First-principles data

With DFT (PBEsol), we obtain for CsCuAlF6 (C2) (lattice fixed to that of CsAgAlF6) a lowest optical phonon at the zone centre (negative if imaginary) of 49.31 cm⁻¹. Calculations on InGa5AlP7 (R3m) with r2SCAN meta-GGA yield a lowest optical phonon at the zone centre (negative if imaginary) of 41.35 cm⁻¹. Calculations on ordered InAs0.4Sb0.6 (Imm2) with r2SCAN meta-GGA yield a lowest optical phonon at the zone centre (negative if imaginary) of 38.07 cm⁻¹. Calculations on NaPbIrH6 (P3m1) with DFT (PBEsol) yield a lowest optical phonon at the zone centre (negative if imaginary) of 63.10 cm⁻¹, a mean electronic relative permittivity of 6.536, a long-wavelength refractive index (mean over directions) of 2.557 and a birefringence (extraordinary less ordinary index) of -0.295.